{"compound": "MnTi2S6", "space_group": "#12", "method": "r2SCAN+rVV10", "remark": "has imaginary modes", "largest imaginary phonon frequency [1/cm]": -56}
{"compound": "R3m GeTe(11-20) on Fm-3m MgS(100)", "method": "r2SCAN+rVV10", "interfacial work of separation [J/m²]": 0.34, "closest atomic contact across the interface [Å]": 3.11, "interface dipole [eV]": 0.13}
{"compound": "KAgTe(11-23) slab", "space_group": "#194", "method": "r2SCAN+rVV10", "surface energy [J/m²]": 0.48}
{"compound": "La2Rh2PtSi3", "space_group": "Amm2", "method": "DFT-r2SCAN", "g(E_F) [per eV per atom]": 0.42}
{"compound": "HfSe(10-10) slab", "space_group": "#187", "system": "top layer Se, then Hf", "method": "DFT-r2SCAN", "work function Φ [eV]": 4.40}
{"compound": "BaPbSi2O6", "space_group": "Cmcm", "method": "DFT-r2SCAN", "Fröhlich polaron constant α of conduction electrons": 3.43, "conduction-band polaron binding energy [meV]": 179, "electron polaron mass [m0]": 2.0, "effective LO phonon energy ħω_LO [meV]": 50}
{"compound": "Ni2CoTe2", "space_group": "#72", "method": "DFT-r2SCAN", "real part of the dielectric constant at a wavelength of 633 nm": -5.5, "imaginary dielectric function ε_2(633 nm)": 21}
{"compound": "CdSe", "space_group": "#87", "method": "r2SCAN+rVV10 shifted to the HSE06 gap", "calculated absorption onset relative to the band gap [eV]": 0.10, "E_onset (direct absorption, α = 10/μm) [eV]": 2.90, "linear absorption coefficient (direct transitions, 589 nm) [per μm]": 2.6, "limiting efficiency of a 0.5-micrometre-thick solar cell based on the direct absorption spectrum [%]": 25.0}
{"compound": "CsTmZnS3", "space_group": "#63", "method": "r2SCAN+rVV10", "electron effective mass along a [m0]": 0.27, "m_e* along c [m0]": 1.4, "electron effective mass along b [m0]": 1.8}
{"compound": "La3Ga5NbO14", "space_group": "#5", "method": "DFT-r2SCAN", "onset of opposite-spin states below the top of the valence band [eV]": 3.55, "conduction band edge splitting ΔE_c between spin channels [eV]": 0.13}
{"compound": "scheelite-type ScVO4", "system": "vanadium self-interstitial", "method": "r2SCAN with HSE06 band edges", "remark": "further charges may be stable", "zero-phonon line for electron capture in charge state +5 [eV]": 2.14, "structural relaxation energy after a defect of charge +5 captures an electron [eV]": 0.70, "average phonon energy for electron capture in charge state +5 [meV]": 30, "classical nonradiative multiphonon (NMP) barrier for electron capture in charge state +5 [eV]": 0.75, "E_em (radiative e⁻ capture, initial charge +5) [eV]": 1.44, "full width at half maximum of the emission band at room temperature for electron capture at charge +5 [eV]": 0.47}
{"compound": "alpha-Cu2As2O7", "system": "chlorine-for-oxygen substitution (site 1 of 4), 1 in 28", "method": "DFT-HSE06", "remark": "not the ground state; doubtful: the run may have ended in a false, metastable or unconverged electronic or spin state", "calculated E_LUMO − E_HOMO [eV]": 0.000, "largest atomic spin magnetic moment [Bohr magnetons]": 0.723}
{"compound": "ZrWAl", "space_group": "#74", "method": "DFT-r2SCAN", "formation energy [eV atom⁻¹]": -0.29}
{"compound": "O45.45Hf18.18Si18.18N18.18 glass", "system": "interstitial carbon, mean over sites, Fermi level at the valence band's top, against graphite", "method": "DFT-r2SCAN", "remark": "the same calculation in HSE06 failed its lab check in oxides; a learned potential made the glass", "formation energy in charge state -3 [eV]": 10.64}
{"compound": "Rh5Zn2Al", "space_group": "#139", "method": "DFT-r2SCAN", "d_NN(Rh–Zn) [Å]": 2.62, "d_NN(Rh–Al) [Å]": 2.64, "distance between nearest rhodium atoms [Å]": 2.64}
{"compound": "CaBiIn2Te4", "space_group": "#10", "method": "r2SCAN+rVV10", "modulus of elasticity in shear [GPa]": 23.1, "elastic modulus [GPa]": 58.3, "Poisson's ratio σ": 0.26, "ρ [g/cm³]": 6.43, "bulk modulus B [GPa]": 41.2, "universal anisotropy": 2.1}
{"compound": "ZrMn6Ga6", "space_group": "#44", "method": "DFT-r2SCAN", "formation energy [eV atom⁻¹]": -0.27}
{"compound": "Sc2TiO5", "space_group": "#36", "method": "DFT-r2SCAN", "wavenumber of the most intense infrared band [1/cm]": 414, "maximum IR mode intensity [km/mol]": 2760, "ΣI_IR [km/mol]": 10519, "highest infrared-active longitudinal optical mode frequency [1/cm]": 857}
{"compound": "Pnma cesium sulfide (001) on top of I-42d silver gallium sulfide (101), fit 2", "method": "r2SCAN+rVV10 with HSE06 band edges", "valence band step from AgGaS2 to Cs2S [eV]": 0.630, "conduction band step from AgGaS2 to Cs2S [eV]": 1.58}
{"compound": "AgCd2GaS4", "space_group": "Pmn21", "method": "DFT-r2SCAN", "high-frequency dielectric constant ε_∞": 5.72, "ionic part of the relative permittivity": 3.24, "index of refraction (n)": 2.39, "birefringence": 0.033, "reflectance R (hν < E_g)": 0.168, "electronic polarizability [Å³ per formula unit]": 27.4}
{"compound": "TaNb2W3C3", "space_group": "#156", "system": "neutral vacant tungsten site (site 1 of 3), 36-atom cell, from the pure elements", "method": "PET-OMAD-S (machine-learned potential)", "formation energy [eV]": 3.51}
{"compound": "beta-SrCN2", "system": "lithium-for-strontium substitution", "method": "DD-RSH-CAM", "remark": "further charges may be stable", "(0/1−) CTL above the VBM [eV]": 1.58, "(0/1−) CTL below the CBM [eV]": 4.40}
{"compound": "LaYTi2O6", "space_group": "Pmc21", "method": "r2SCAN+U", "Pugh ratio (K/G)": 2.61, "longitudinal sound velocity v_L [km s⁻¹]": 6.84, "sound velocity v_T (shear mode) [km s⁻¹]": 3.45, "mean sound velocity v_m [km s⁻¹]": 3.86, "Debye characteristic temperature [K]": 500, "minimum lattice thermal conductivity κ_min [W m-1 K-1]": 1.4}
{"compound": "Sr2Bi2O2Se3", "space_group": "#12", "system": "at 300 K", "method": "DFT-r2SCAN", "50% thermal conductivity accumulation frequency at 100 nm grain size [1/cm]": 50, "90% thermal conductivity accumulation frequency at 100 nm grain size [1/cm]": 326}
{"compound": "PbMn2SnO8", "space_group": "Cmmm", "system": "119Sn Mössbauer spectrum", "method": "DFT-r2SCAN", "Sn isomer shift relative to CaSnO3 or SnO2 [mm/s]": 0.10, "electric quadrupole splitting at the tin nucleus [mm/s]": -0.57, "electric field gradient V_zz at Sn [×10²¹ V/m²]": 6.86, "Sn quadrupolar asymmetry parameter η_Q": 0.13}
{"compound": "CoMn3O8", "space_group": "#186", "system": "at 600 K", "method": "r2SCAN+U", "a-axis lattice thermal conductivity [W m-1 K-1]": 14, "κ_L,b [W m-1 K-1]": 14, "lattice thermal conductivity κ_l in the c direction [W m-1 K-1]": 12}
{"compound": "Sc5IrPt4", "space_group": "#123", "method": "r2SCAN+D3(BJ)", "electronic density of states near the Fermi level (within about 0.4 eV) [states/eV per atom]": 0.563}
{"compound": "TeF4", "space_group": "P212121", "method": "r2SCAN and r2SCAN+rVV10", "refractive index for light polarized along the a axis": 1.580, "refractive index n_b (E ∥ b)": 1.706, "refractive index n_c (E ∥ c)": 1.642}
{"compound": "B2 TiFe", "system": "free holes", "method": "HSE06 with spin–orbit coupling", "Seebeck coefficient S at room temperature and doping concentration 1e+18 cm⁻³ [μV K⁻¹]": 2, "Seebeck coefficient S at room temperature and doping concentration 1e+19 cm⁻³ [μV K⁻¹]": 2, "Seebeck coefficient S at room temperature and doping concentration 1e+20 cm⁻³ [μV K⁻¹]": 2, "Seebeck coefficient S at room temperature and doping concentration 1e+21 cm⁻³ [μV K⁻¹]": 3}
{"compound": "Ti2NiAl9", "space_group": "#2", "method": "DFT-PBEsol", "average bond length from Ti to its 12 closest atoms [Å]": 2.811}
{"compound": "HfRhAu2", "space_group": "#129", "method": "DFT-r2SCAN", "spectral position of the reflectivity minimum [nm]": 620, "reflectance at the dip [%]": 45}
{"compound": "KMnCl2F", "space_group": "#123", "method": "r2SCAN+U", "ab-plane hole mass [m0]": 7.6, "m_h* (∥ c) [m0]": 2.3}